Mo3VTeSSe6 (space group Pm)
functional: LDA
cell volume (12 atoms): 237.5 Å³

Li2AgIn (space group F-43m)
functional: PET-OMat-S (machine-learned potential)
volume of the conventional unit cell: 286.6 Å³
number of atoms in the cell: 16

BeHgCd2S4 (space group R3m)
functional: r²SCAN
volume of the unit cell (hexagonal axes): 543.6 Å³
number of atoms in the cell: 24
volume per atom: 22.65 Å³

MnVBr6 (space group R-3)
functional: r2SCAN+U
volume of the unit cell (hexagonal axes, Z = 3): 642.0 Å³
volume per atom: 26.75 Å³

ScYN2 (space group Cmmm)
functional: r²SCAN
conventional cell volume: 315.1 Å³
number of atoms in the cell: 24

ZnGeO3 (space group Amm2)
functional: r²SCAN
cell volume V: 142.7 Å³
number of atoms in the cell: 10
volume per atom: 14.27 Å³

ZnGaBr3 (space group P21/c)
functional: r²SCAN
unit cell volume (Z = 4): 650.4 Å³

Cu2CdSnSe4 (space group Pmm2)
functional: GGA-PBEsol
unit cell volume (8 atoms): 193.3 Å³
volume per atom: 24.17 Å³